C₁₂H₁₆K₂MgN₁₂O₁₆ (C2/m)
functional: r2SCAN+rVV10
avg. Bader charge (K): 0.91 e
avg. Bader charge (Mg): 1.77 e
avg. Bader charge (C): 1.96 e
avg. Bader charge (O): -1.27 e
avg. Bader charge (N): -1.35 e
avg. Bader charge (H): 0.58 e